Computed values

r²SCAN predicts that B6Dy2Ni3(221) surface (space group No. 65) (outermost layer 2 B, subsurface B) has an electron work function of 4.07 eV. r²SCAN predicts that FeGaMn(013) surface (space group No. 62) has an electron work function of 4.32 eV. r2SCAN+rVV10 gives the (101) surface of AgCuHgSnTe4 (space group I-4) (ending in half a plane of Te over Ag, Te and Sn) an electron work function of 5.21 eV. r²SCAN gives the (101) surface of TcPdAl2 (space group P4/mmm) an electron work function of 4.44 eV. r²SCAN gives Mg6Pd2Zn(11-20) surface (space group No. 164) (film 6.9 angstroms in thickness) an electron work function of 3.91 eV. r²SCAN predicts that AlSn3Zr5(11-20) surface (space group No. 193) has an electron work function of 3.94 eV. r²SCAN gives Fe3Mn(10-11) surface (space group No. 194) (outermost layer a half layer of Fe, subsurface 2 Fe) an electron work function of 4.19 eV. r²SCAN predicts that CaSb4V3(011) surface (space group No. 69) (outermost layer Sb, subsurface Sb) has an electron work function of 4.26 eV. r²SCAN gives B2Co2ReW(120) surface (space group No. 31) (non-spin-polarized) an electron work function of 5.11 eV. r²SCAN gives FeO4SnZn(011) surface (space group No. 74) (outermost layer a half layer of Sn, subsurface Zn) an electron work function of 3.53 eV. LDA gives Pd5Zn(10-10) surface (space group No. 189) (film 12.3 angstroms in thickness) an electron work function of 4.94 eV. vdW-DF-cx gives a slab cut parallel to the (100) plane of BaFeSi3 (thickness: approx. 8 Å, indexing: ordered cell, substitution: Ni for outermost Fe) an electron work function of 3.07 eV. r²SCAN predicts that BaCo2P2(105) surface (space group No. 139) has an electron work function of 2.65 eV. optB86b-vdW predicts that PtRh2(0001) surface (space group No. 164) (film 13.2 angstroms in thickness) has an electron work function of 5.44 eV. r²SCAN gives the (100) surface of L12 PdCu3 (space group Pm-3m) (ending in 2 Cu over PdCu) an electron work function of 4.56 eV. r²SCAN gives the (103) surface of Fe4NiPt2 (space group I4/mmm) an electron work function of 4.52 eV. r²SCAN predicts that Ga3Ti2(110) surface (space group No. 83) (outermost layer a half layer of Ga, subsurface Ti) has an electron work function of 3.76 eV. r²SCAN gives CoFe7(101) surface (space group No. 123) (outermost layer 2 Fe, subsurface 2 Fe and FeCo) an electron work function of 3.66 eV. GGA-PBEsol predicts that the (110) surface of NiAl4 (space group I4/mmm) (5.9 Å film) has an electron work function of 4.50 eV. r2SCAN+SOC gives InMg3Pd2(110) surface (space group No. 123) (film 8.7 angstroms in thickness) an electron work function of 4.04 eV. r²SCAN gives BBe6N4(11-20) surface (space group No. 160) an electron work function of 3.35 eV. r²SCAN predicts that MgNi2P(100) surface (space group No. 62) (non-spin-polarized) has an electron work function of 3.31 eV. r²SCAN gives GaIrTi6(201) surface (space group No. 200) an electron work function of 4.06 eV. r²SCAN gives AsAuEu(10-12) surface (space group No. 194) (outermost layer AuAs, subsurface 2 Eu) an electron work function of 3.58 eV. r²SCAN gives Mn2RuV3(001) surface (space group No. 123) (outermost layer V, subsurface Mn, V and Mn) an electron work function of 3.33 eV. optB86b-vdW predicts that a slab cut parallel to the (10-10) plane of AuPdSb2 (thickness ≈ 15 Å, As substituted for the outermost Sb) has an electron work function of 4.96 eV. r²SCAN predicts that Au4PdSr(10-11) surface (space group No. 187) (outermost layer a half layer of Pd, subsurface Au) has an electron work function of 4.50 eV. r²SCAN gives K3Sb2(110) surface (space group No. 15) (film 19.3 angstroms in thickness) an electron work function of 1.91 eV. r2SCAN+SOC gives MgRh2Zn2(100) surface (space group No. 127) (film 6.9 angstroms in thickness) an electron work function of 4.33 eV. GGA-PBEsol gives the (0001) surface of La2Pd6Al (space group R-3m) (11.6 Å film) an electron work function of 4.35 eV. GGA-PBEsol predicts that the (10-13) surface of SrCu2Al (space group P63/mmc) has an electron work function of 3.35 eV. r²SCAN predicts that FeTe2(100) surface (space group No. 205) (outermost layer a half layer of Fe, subsurface Te) has an electron work function of 4.95 eV.